DFT results

RhSi/Si(111) Schottky contact, with Ga segregation | r2SCAN | interface energy E_int: 0.88 J m-2
Sr/Ge(111) Schottky contact | r2SCAN | interface energy E_int: -2.24 J m-2
ZrSi/Si(001) Schottky contact, with Au segregation | r2SCAN | interface energy E_int: 1.48 J m-2
Hf2Cu on ZnO(0001) | r2SCAN | interface energy E_int: -4.58 J m-2
YRh2/GaP(001) Schottky contact | r2SCAN | interface energy E_int: -0.47 J m-2
VPd2/ZnO(10-10) Schottky contact | r2SCAN | interface energy E_int: 0.55 J m-2
Nb5Si3 on Si(001), with segregated B | r2SCAN | interface energy E_int: 1.47 J m-2
Cd on InAlP2(001) | r2SCAN | interface energy E_int: 0.49 J m-2
LaTe/diamond(111) Schottky contact | r2SCAN | interface energy E_int: 3.21 J m-2
Ir2Si on 3C-SiC(001) | r2SCAN | interface energy E_int: 0.94 J m-2
Nb on Si(110) | r2SCAN | interface energy E_int: -0.142 J m-2
Ta2Si on Si(001), with segregated N | r2SCAN | interface energy E_int: 1.14 J m-2
TiNi2Ga/GaSb(001) Schottky contact | r2SCAN | interface energy E_int: 0.90 J m-2
CuAl2/AlN(000-1) Schottky contact | r2SCAN | interface energy E_int: 1.48 J m-2
Ca5Au2/ZnO(0001) Schottky contact | r2SCAN | interface energy E_int: -3.81 J m-2
LaSi/Si(001) Schottky contact, with Bi segregation | r2SCAN | interface energy E_int: 0.57 J m-2
WIr3/Ge(111) Schottky contact | r2SCAN | interface energy E_int: 0.92 J m-2
Al/AlSb(110) Schottky contact | r2SCAN | interface energy E_int: 1.01 J m-2
Ti5Sn3/Ge(110) Schottky contact | r2SCAN | interface energy E_int: 0.03 J m-2
NbRh on 3C-SiC(110) | r2SCAN | interface energy E_int: 1.56 J m-2
Ag/Ru | r2SCAN | interfacial energy γ: 1.353 J m-2 | ideal work of separation: 2.404 J m-2
MoAl5/O-terminated diamond(111) Schottky contact | r2SCAN | interface energy E_int: -5.26 J m-2
WRh3/Si(001) Schottky contact | r2SCAN | interface energy E_int: -0.79 J m-2
Pd5B2/β-Ga2O3(100) Schottky contact | r2SCAN | interface energy E_int: 1.80 J m-2